DFT results

Formula; Space group; Theory; Result
spinel CdYb2S4; -; rVV10; "volume of the conventional unit cell 1410 Å³; number of atoms in the cell 56"
Pb3P2As4Cl4; #156; LDA; "volume of the conventional unit cell (13 atoms) 313.0 Å³; volume per atom 24.08 Å³"
In2GaAlO6; P-6m2; GGA-PBEsol; volume of the conventional unit cell (10 atoms) 112.3 Å³
Nb2N; P42/mnm; LDA; "volume of the conventional unit cell 79.03 Å³; number of atoms in the cell 6; volume per atom 13.17 Å³"
Ga4PAs3; #156; BEEF-vdW; "volume of the conventional unit cell 186.5 Å³; number of formula units Z 1"
Sn2Mg2GeO8; #12; GGA-PBE; volume of the conventional unit cell (26 atoms) 317.2 Å³
HfTa2C3; Immm; r²SCAN; "volume of the conventional unit cell (12 atoms) 138.0 Å³; volume per atom 11.50 Å³"
H2CdO2; #8; r²SCAN; "volume of the conventional unit cell (Z = 4) 199.6 Å³; volume per atom 9.981 Å³"
CoCl2; #12; rVV10; "volume of the conventional unit cell 125.0 Å³; number of formula units Z 2"
BiIrSm; #189; r²SCAN; volume of the conventional unit cell (Z = 3) 207.9 Å³
periclase (MgO); -; SevenNet-l3i5 (machine-learned potential); "volume of the conventional unit cell 77.02 Å³; number of formula units Z 4"
L12 Cu3Pd; #221; LAK; volume of the conventional unit cell (4 atoms) 53.05 Å³
Nb3Hf2N5; #166; PET-OMat-S (machine-learned potential); "volume of the conventional unit cell (hexagonal axes) 339.2 Å³; number of atoms in the cell 30"
XeF2; P63/mmc; HSE06+D3; volume of the conventional unit cell (6 atoms) 157.7 Å³
ZnAg2GeTe4; #82; GGA-PBEsol; "volume of the conventional unit cell 473.6 Å³; number of atoms in the cell 16"
BTaO4; #141; SevenNet-l3i5 (machine-learned potential); "volume of the conventional unit cell (24 atoms) 217.8 Å³; volume per atom 9.074 Å³"
Zr2Sc2SiGe3As4; #42; PET-MAD-S 1.6 (machine-learned potential); "volume of the conventional unit cell 911.2 Å³; number of formula units Z 4"
ZrGe; #221; r²SCAN; volume of the conventional unit cell (2 atoms) 38.16 Å³
NiAgPS4; #33; r²SCAN+rVV10; volume of the conventional unit cell (Z = 4) 581.0 Å³
Co5Fe6Mn; #65; r²SCAN; "volume of the conventional unit cell (24 atoms) 277.2 Å³; volume per atom 11.55 Å³"
Zn6SeS2Te3; #157; GGA-PBEsol; "volume of the conventional unit cell 287.6 Å³; number of atoms in the cell 12"
Pb3SiGe4; #156; GGA-PBEsol; "volume of the conventional unit cell 229.5 Å³; number of atoms in the cell 8"
BiYLi2Te4; #10; r²SCAN; "volume of the conventional unit cell 236.3 Å³; number of formula units Z 1"
L12 InPt3; -; r²SCAN; "volume of the conventional unit cell 64.68 Å³; number of atoms in the cell 4; volume per atom 16.17 Å³"